Calculations on Li₄HF₃ in #221 ([110]–[001] shear strain: +2.25%) with r2SCAN yield a static dielectric constant of 9.2.
Calculations on 1T-HfTe2 in P-3m1 (at 1.5 GPa) with r²SCAN+D3(BJ) yield a lowest optical phonon at the zone centre (negative if imaginary) of 102.0 cm⁻¹.
Calculations on ZrRuCoSi2 in I-4m2 with PBEsol yield a lowest optical phonon at the zone centre (negative if imaginary) of 133.4 cm⁻¹, a resistivity from phonons at 300 K (in the basal plane) of 24.01 μΩ cm, a resistivity from phonons at 300 K (along c) of 10.93 μΩ cm, an electron-phonon coupling constant λ of 0.266 and an electrons' mean free path at 300 K of 8.146 nm.
With r2SCAN, we obtain for BaIr₂B₂ in #70 a field gradient Vzz (Ba) of -9.32 ×10²¹ V/m², a field gradient's asymmetry (Ba) of 0.81, a quadrupole coupling size (Ba) of 53.2 MHz, a highest NQR line (Ba) of 29.3 MHz, a field gradient Vzz (B) of 1.15 ×10²¹ V/m² and a field gradient's asymmetry (B) of 0.84.